{"formula": "B2 Nd3 Ni13", "sg": "No. 191", "observed": "density 8.41 g/cm³ (hexagonal)", "xc": "r2SCAN", "hull distance [meV atom⁻¹]": 3, "DOS(EF) [per eV per atom]": 0.52, "unrenormalised electronic heat capacity coefficient [mJ/(mol K²)]": 21.8, "density [g/cm^3]": 8.64, "net moment of the non-4f electrons [μB per formula unit]": 0.00}
{"formula": "Mo5 Sn1 Ta6", "sg": "No. 71", "xc": "r2SCAN", "hull distance [meV atom⁻¹]": 22, "energy of cohesion [eV atom⁻¹]": 6.75, "DOS(EF) [per eV per atom]": 0.58, "unrenormalised electronic heat capacity coefficient [mJ/(mol K²)]": 16.6, "density [g/cm^3]": 13.62, "ΔHf (incl. SOC) [eV atom⁻¹]": -0.161}
{"formula": "TlMn2S4", "sg": "P2/m", "xc": "r2SCAN", "hull distance [meV atom⁻¹]": 4, "energy of cohesion [eV atom⁻¹]": 3.66, "DOS(EF) [per eV per atom]": 0.40, "unrenormalised electronic heat capacity coefficient [mJ/(mol K²)]": 6.65, "density [g/cm^3]": 4.63, "ΔHf (incl. SOC) [eV atom⁻¹]": -0.732}
{"formula": "YPt2Ge", "sg": "Pnma", "xc": "r2SCAN", "hull distance [meV atom⁻¹]": 0.0, "energy of cohesion [eV atom⁻¹]": 5.94, "DOS(EF) [per eV per atom]": 0.32, "unrenormalised electronic heat capacity coefficient [mJ/(mol K²)]": 3.04, "density [g/cm^3]": 12.57, "ΔHf (incl. SOC) [eV atom⁻¹]": -1.071}
{"formula": "Ag1 C1 Sc3", "sg": "No. 167", "xc": "r2SCAN", "hull distance [meV atom⁻¹]": 0.0, "energy of cohesion [eV atom⁻¹]": 4.99, "DOS(EF) [per eV per atom]": 0.91, "unrenormalised electronic heat capacity coefficient [mJ/(mol K²)]": 10.80, "density [g/cm^3]": 4.64}
{"formula": "Cu1 Ni1 Pd2", "sg": "No. 225", "xc": "r2SCAN", "hull distance [meV atom⁻¹]": 45, "energy of cohesion [eV atom⁻¹]": 4.21, "DOS(EF) [per eV per atom]": 0.91, "unrenormalised electronic heat capacity coefficient [mJ/(mol K²)]": 8.60, "density [g/cm^3]": 10.62}
{"formula": "Ce7O12", "sg": "R-3", "xc": "r²SCAN+U", "hull distance [meV atom⁻¹]": 0.0, "DOS(EF) [per eV per atom]": 1.37, "unrenormalised electronic heat capacity coefficient [mJ/(mol K²)]": 61.2, "density [g/cm^3]": 6.54}
{"formula": "SrLa4Bi5", "sg": "Immm", "xc": "r²SCAN+rVV10", "hull distance [meV atom⁻¹]": 44, "energy of cohesion [eV atom⁻¹]": 4.36, "DOS(EF) [per eV per atom]": 0.46, "unrenormalised electronic heat capacity coefficient [mJ/(mol K²)]": 10.8, "density [g/cm^3]": 7.61, "ΔHf (incl. SOC) [eV atom⁻¹]": -1.222}
{"formula": "Au1 La2 O4", "sg": "No. 139", "xc": "r2SCAN", "hull distance [meV atom⁻¹]": 93, "energy of cohesion [eV atom⁻¹]": 5.92, "DOS(EF) [per eV per atom]": 0.06, "unrenormalised electronic heat capacity coefficient [mJ/(mol K²)]": 0.98, "density [g/cm^3]": 8.28, "ΔHf (incl. SOC) [eV atom⁻¹]": -2.689}
{"formula": "Cu2 Sr2 Zn1", "sg": "No. 71", "xc": "r2SCAN", "hull distance [meV atom⁻¹]": 40, "energy of cohesion [eV atom⁻¹]": 2.67, "DOS(EF) [per eV per atom]": 0.48, "unrenormalised electronic heat capacity coefficient [mJ/(mol K²)]": 5.65, "density [g/cm^3]": 4.94}
{"formula": "Br8 Fe2 Fr1", "sg": "No. 12", "xc": "r²SCAN+U+rVV10", "hull distance [meV atom⁻¹]": 98, "DOS(EF) [per eV per atom]": 0.12, "unrenormalised electronic heat capacity coefficient [mJ/(mol K²)]": 3.2, "density [g/cm^3]": 4.10, "ΔHf (incl. SOC) [eV atom⁻¹]": -0.780}
{"formula": "YFeRuGe2", "sg": "I-4m2", "xc": "r2SCAN", "hull distance [meV atom⁻¹]": 24, "energy of cohesion [eV atom⁻¹]": 5.13, "DOS(EF) [per eV per atom]": 0.49, "unrenormalised electronic heat capacity coefficient [mJ/(mol K²)]": 5.75, "density [g/cm^3]": 7.62}
{"formula": "Ba2Fe2Si2C", "sg": "C2/m", "xc": "r2SCAN", "hull distance [meV atom⁻¹]": 158, "energy of cohesion [eV atom⁻¹]": 4.51, "DOS(EF) [per eV per atom]": 0.51, "unrenormalised electronic heat capacity coefficient [mJ/(mol K²)]": 8.47, "density [g/cm^3]": 4.98}
{"formula": "Ca1 Se3 Y2", "sg": "No. 164", "xc": "r2SCAN", "hull distance [meV atom⁻¹]": 0.0, "energy of cohesion [eV atom⁻¹]": 5.10, "DOS(EF) [per eV per atom]": 0.32, "unrenormalised electronic heat capacity coefficient [mJ/(mol K²)]": 4.50, "density [g/cm^3]": 5.13}
{"formula": "L12 HfPt3", "sg": "Pm-3m", "observed": "HfPt3 (P63/mmc): formation enthalpy -513 kJ/mol, or -1.33 eV/atom (298 K)", "xc": "r2SCAN", "hull distance [meV atom⁻¹]": 0.0, "energy of cohesion [eV atom⁻¹]": 7.00, "DOS(EF) [per eV per atom]": 0.05, "unrenormalised electronic heat capacity coefficient [mJ/(mol K²)]": 0.44, "density [g/cm^3]": 19.72, "ΔHf (incl. SOC) [eV atom⁻¹]": -1.120}
{"formula": "N3 Sn1 Y4", "sg": "No. 194", "xc": "r2SCAN", "hull distance [meV atom⁻¹]": 35, "energy of cohesion [eV atom⁻¹]": 5.91, "DOS(EF) [per eV per atom]": 0.16, "unrenormalised electronic heat capacity coefficient [mJ/(mol K²)]": 3.04, "density [g/cm^3]": 6.08, "ΔHf (incl. SOC) [eV atom⁻¹]": -1.648}
{"formula": "Al6 Au2 Ba2 Ge3", "sg": "No. 107", "xc": "r2SCAN", "hull distance [meV atom⁻¹]": 15, "energy of cohesion [eV atom⁻¹]": 3.91, "DOS(EF) [per eV per atom]": 0.22, "unrenormalised electronic heat capacity coefficient [mJ/(mol K²)]": 6.8, "density [g/cm^3]": 6.08, "ΔHf (incl. SOC) [eV atom⁻¹]": -0.537}
{"formula": "Cd2 K3 O6 Pt1", "sg": "No. 12", "xc": "r2SCAN", "hull distance [meV atom⁻¹]": 0.0, "energy of cohesion [eV atom⁻¹]": 3.53, "DOS(EF) [per eV per atom]": 0.39, "unrenormalised electronic heat capacity coefficient [mJ/(mol K²)]": 11.2, "density [g/cm^3]": 6.08, "ΔHf (incl. SOC) [eV atom⁻¹]": -1.260}
{"formula": "Mn3 Ta1 V2", "sg": "No. 123", "xc": "r2SCAN", "hull distance [meV atom⁻¹]": 40, "energy of cohesion [eV atom⁻¹]": 4.65, "DOS(EF) [per eV per atom]": 0.42, "unrenormalised electronic heat capacity coefficient [mJ/(mol K²)]": 5.88, "density [g/cm^3]": 8.88, "ΔHf (incl. SOC) [eV atom⁻¹]": -0.155}
{"formula": "Ni1 Rh1 Y2", "sg": "No. 225", "xc": "r2SCAN", "hull distance [meV atom⁻¹]": 36, "energy of cohesion [eV atom⁻¹]": 5.17, "DOS(EF) [per eV per atom]": 0.53, "unrenormalised electronic heat capacity coefficient [mJ/(mol K²)]": 5.00, "density [g/cm^3]": 7.19}
{"formula": "PdCu6Au12", "sg": "R-3", "xc": "r2SCAN", "hull distance [meV atom⁻¹]": 24, "energy of cohesion [eV atom⁻¹]": 3.64, "DOS(EF) [per eV per atom]": 0.29, "unrenormalised electronic heat capacity coefficient [mJ/(mol K²)]": 12.7, "density [g/cm^3]": 15.95, "ΔHf (incl. SOC) [eV atom⁻¹]": -0.049}
{"formula": "Bi3 O2 Sr7", "sg": "No. 139", "xc": "r²SCAN+rVV10", "hull distance [meV atom⁻¹]": 54, "energy of cohesion [eV atom⁻¹]": 3.97, "DOS(EF) [per eV per atom]": 0.32, "unrenormalised electronic heat capacity coefficient [mJ/(mol K²)]": 9.0, "density [g/cm^3]": 5.94, "ΔHf (incl. SOC) [eV atom⁻¹]": -1.702}
{"formula": "Mg41 Nd5", "sg": "No. 87", "xc": "r2SCAN", "hull distance [meV atom⁻¹]": 0.0, "DOS(EF) [per eV per atom]": 0.32, "unrenormalised electronic heat capacity coefficient [mJ/(mol K²)]": 34.0, "density [g/cm^3]": 2.56}
{"formula": "Hf2 Mn1 V3", "sg": "No. 166", "xc": "r2SCAN", "hull distance [meV atom⁻¹]": 0.0, "energy of cohesion [eV atom⁻¹]": 5.09, "DOS(EF) [per eV per atom]": 0.87, "unrenormalised electronic heat capacity coefficient [mJ/(mol K²)]": 12.36, "density [g/cm^3]": 9.64, "ΔHf (incl. SOC) [eV atom⁻¹]": -0.102}
{"formula": "YScIr4", "sg": "F-43m", "xc": "r2SCAN", "hull distance [meV atom⁻¹]": 27, "energy of cohesion [eV atom⁻¹]": 6.94, "DOS(EF) [per eV per atom]": 0.59, "unrenormalised electronic heat capacity coefficient [mJ/(mol K²)]": 8.34, "density [g/cm^3]": 14.49, "ΔHf (incl. SOC) [eV atom⁻¹]": -0.845}
{"formula": "Cu1 Mg3", "sg": "No. 62", "xc": "r2SCAN", "hull distance [meV atom⁻¹]": 34, "energy of cohesion [eV atom⁻¹]": 2.29, "DOS(EF) [per eV per atom]": 0.34, "unrenormalised electronic heat capacity coefficient [mJ/(mol K²)]": 3.16, "density [g/cm^3]": 2.92}
{"formula": "Cl1 La5 Sn3", "sg": "No. 193", "xc": "r2SCAN", "hull distance [meV atom⁻¹]": 0.0, "energy of cohesion [eV atom⁻¹]": 4.64, "DOS(EF) [per eV per atom]": 0.42, "unrenormalised electronic heat capacity coefficient [mJ/(mol K²)]": 8.91, "density [g/cm^3]": 6.40, "ΔHf (incl. SOC) [eV atom⁻¹]": -1.230}
{"formula": "Ag5 Zn1", "sg": "No. 123", "xc": "r2SCAN", "hull distance [meV atom⁻¹]": 7, "energy of cohesion [eV atom⁻¹]": 2.65, "DOS(EF) [per eV per atom]": 0.25, "unrenormalised electronic heat capacity coefficient [mJ/(mol K²)]": 3.60, "density [g/cm^3]": 10.02}
{"formula": "VNiIr2", "sg": "R-3m", "xc": "r2SCAN", "hull distance [meV atom⁻¹]": 14, "energy of cohesion [eV atom⁻¹]": 6.32, "DOS(EF) [per eV per atom]": 0.59, "unrenormalised electronic heat capacity coefficient [mJ/(mol K²)]": 5.56, "density [g/cm^3]": 15.71, "ΔHf (incl. SOC) [eV atom⁻¹]": -0.431}
{"formula": "Au1 B2 Ti2", "sg": "No. 65", "xc": "r2SCAN", "hull distance [meV atom⁻¹]": 66, "energy of cohesion [eV atom⁻¹]": 5.83, "DOS(EF) [per eV per atom]": 0.34, "unrenormalised electronic heat capacity coefficient [mJ/(mol K²)]": 4.05, "density [g/cm^3]": 8.88, "ΔHf (incl. SOC) [eV atom⁻¹]": -0.811}
{"formula": "MnFe3", "sg": "P63/mmc", "xc": "r2SCAN", "hull distance [meV atom⁻¹]": 127, "energy of cohesion [eV atom⁻¹]": 4.18, "DOS(EF) [per eV per atom]": 0.71, "unrenormalised electronic heat capacity coefficient [mJ/(mol K²)]": 6.72, "density [g/cm^3]": 7.72}
{"formula": "Ge1 Pd1 Se1", "sg": "No. 14", "xc": "r2SCAN", "hull distance [meV atom⁻¹]": 12, "energy of cohesion [eV atom⁻¹]": 3.93, "DOS(EF) [per eV per atom]": 0.06, "unrenormalised electronic heat capacity coefficient [mJ/(mol K²)]": 0.42, "density [g/cm^3]": 7.38}